DFT results

HSE06+D3 gives a 2D sheet of VOF₂ (vanadium oxydifluoride) in #44 (1 monolayer) a cleavage energy of 0.22 J m⁻².

r²SCAN+D3(BJ)-ATM gives a sheet of ZrSSe in Pmn21 (5 layers) a cleavage energy of 0.27 J m⁻².

r²SCAN+D3(BJ) predicts that a 2D sheet of CuAlTe₂ (copper aluminum ditelluride) in #6 (thickness of 3 layers) has a cleavage energy of 0.35 J m⁻².

PET-OMAD-S+D3(BJ) (machine-learned potential) predicts that a 2D sheet of PtSn₄S₅Se₅ in #8 (thickness of 2 layers) has a cleavage energy of 0.60 J m⁻².

r²SCAN+rVV10 gives a sheet of BaPb2C2O6F2 in R-3m (1 layer) a cleavage energy of 0.49 J m⁻².

PBEsol+D3(BJ) predicts that a sheet of SbP in R3m (1 layer) has a cleavage energy of 1.20 J m⁻².

rVV10 predicts that a 2D sheet of Sb₂SSeTe in #12 (thickness of 3 layers) has a cleavage energy of 0.39 J m⁻².

rVV10 gives a sheet of NbNiTe5 in Cmcm (2 layers) a cleavage energy of 0.47 J m⁻².

rVV10 predicts that a 2D sheet of Hf₂STe₃ in #12 (1 monolayer) has a cleavage energy of 0.32 J m⁻².

rVV10 predicts that a 2D sheet of SiP (silicon phosphide) in #166 (thickness of 2 layers) has a cleavage energy of 0.38 J m⁻².

SevenNet-l3i5+D3(BJ) (machine-learned potential) gives a sheet of GaSeF in Pnnm (2 layers) a cleavage energy of 0.34 J m⁻².

rVV10 predicts that a 2D sheet of AsP₃ in #6 (1 monolayer) has a cleavage energy of 0.32 J m⁻².